DFT results

r2SCAN run on La₂Ir₃PtSb₄ in P-4m2 finished: L* value = 69, a* (CIELAB colour) = -1, color parameter b* = 0.00, CIELAB chroma C* = 1
r2SCAN run on Zr₄SnN₃ in P6₃/mmc finished: L* value = 86, a* (CIELAB colour) = -6, color parameter b* = 9, CIELAB chroma C* = 11
r2SCAN run on Zr₃NbRu₂ in P4/mmm finished: L* value = 79, a* (CIELAB colour) = 4, color parameter b* = 3, CIELAB chroma C* = 5
r2SCAN run on Hf₂IrGa₂ in P4/mnc finished: L* value = 76, a* (CIELAB colour) = 3, color parameter b* = 2, CIELAB chroma C* = 4
r2SCAN run on Ta₃SiS₆ in P6₃/mcm finished: L* value = 69, a* (CIELAB colour) = -1, color parameter b* = -3, CIELAB chroma C* = 3
r2SCAN run on YPt₂Ge₃ in C2/m finished: L* value = 79, a* (CIELAB colour) = 1, color parameter b* = 1, CIELAB chroma C* = 1
r2SCAN run on Y4Pd3Au in Pmm2 finished: L* value = 77, a* (CIELAB colour) = -1, color parameter b* = 6, CIELAB chroma C* = 7
r2SCAN run on Mg6Ag10In in P-31m finished: L* value = 88, a* (CIELAB colour) = 2, color parameter b* = -4, CIELAB chroma C* = 5
r2SCAN run on La₃Ir₄Ga₇ in C2/m finished: L* value = 79, a* (CIELAB colour) = -1, color parameter b* = 4, CIELAB chroma C* = 4
r2SCAN run on Cu₂AuZn₂ in P4/mbm finished: L* value = 83, a* (CIELAB colour) = -2, color parameter b* = -3, CIELAB chroma C* = 3
r2SCAN run on A-site-ordered perovskite NaCu₃V₄O₁₂ finished: L* value = 61, a* (CIELAB colour) = 3, color parameter b* = 3, CIELAB chroma C* = 4
r2SCAN run on ScAl₂Ge₂ in P-3m1 finished: L* value = 75, a* (CIELAB colour) = 2, color parameter b* = 0.00, CIELAB chroma C* = 2
r2SCAN+rVV10 run on Cs₃Tl₂MgBr₉ in P-3m1 finished: L* value = 40, a* (CIELAB colour) = 5, color parameter b* = 4, CIELAB chroma C* = 6
r2SCAN run on Mg₆AuZn₅ in P2/m finished: L* value = 95, a* (CIELAB colour) = -1, color parameter b* = 9, CIELAB chroma C* = 9
r2SCAN run on ZrZnGe₂ in P4/nmm finished: L* value = 78, a* (CIELAB colour) = 2, color parameter b* = 3, CIELAB chroma C* = 3
r2SCAN run on TiNi₄Pt in F-43m finished: L* value = 83, a* (CIELAB colour) = 1, color parameter b* = -1, CIELAB chroma C* = 1
r2SCAN run on Ni₂CuZn₆ in P-3m1 finished: L* value = 71, a* (CIELAB colour) = 6, color parameter b* = -14, CIELAB chroma C* = 15
r2SCAN run on Sc8PSe3S4 in R-3m finished: L* value = 67, a* (CIELAB colour) = 12, color parameter b* = 40, CIELAB chroma C* = 41
r2SCAN run on W₂Ru₆B in Fm-3m finished: L* value = 86, a* (CIELAB colour) = -1, color parameter b* = 4, CIELAB chroma C* = 4
r2SCAN run on Ta₃VMn₄ in P4/mmm finished: L* value = 79, a* (CIELAB colour) = 0.00, color parameter b* = 0.00, CIELAB chroma C* = 0.00
r2SCAN run on AuRh₂S₄ in Fd-3m finished: L* value = 71, a* (CIELAB colour) = -1, color parameter b* = -3, CIELAB chroma C* = 3
r2SCAN run on Sc₄Ru₂RhGa in R-3m finished: L* value = 72, a* (CIELAB colour) = 4, color parameter b* = 6, CIELAB chroma C* = 8
r2SCAN run on Zr₃Fe in C2/m finished: L* value = 80, a* (CIELAB colour) = 0.00, color parameter b* = 2, CIELAB chroma C* = 2
r2SCAN run on Mg₃Ag in P6₃cm finished: L* value = 91, a* (CIELAB colour) = -1, color parameter b* = -1, CIELAB chroma C* = 2
r2SCAN run on Ca2Rh2Bi in C2/c finished: L* value = 77, a* (CIELAB colour) = -2, color parameter b* = 2, CIELAB chroma C* = 3
r2SCAN run on TiMnCoGa in Pmmm finished: L* value = 78, a* (CIELAB colour) = 0.00, color parameter b* = 0.00, CIELAB chroma C* = 0.00
r2SCAN run on Mg₂PdGa in P6₃/mmc finished: L* value = 83, a* (CIELAB colour) = -3, color parameter b* = 12, CIELAB chroma C* = 12
r2SCAN run on HfGa₂Al in I-4m2 finished: L* value = 77, a* (CIELAB colour) = -2, color parameter b* = -7, CIELAB chroma C* = 8
r2SCAN run on Mg5Zn3 in C2/m finished: L* value = 95, a* (CIELAB colour) = 0.00, color parameter b* = 0.00, CIELAB chroma C* = 0.00
r2SCAN run on Ti₃Nb₃Ge₂Si in P-62m finished: L* value = 82, a* (CIELAB colour) = -2, color parameter b* = 18, CIELAB chroma C* = 18
r2SCAN+rVV10 run on KTa₂Te₄ in C2/m finished: L* value = 63, a* (CIELAB colour) = 1, color parameter b* = -2, CIELAB chroma C* = 2
r2SCAN run on MgIn₂Ga₉ in P4/mmm finished: L* value = 95, a* (CIELAB colour) = 0.00, color parameter b* = -1, CIELAB chroma C* = 1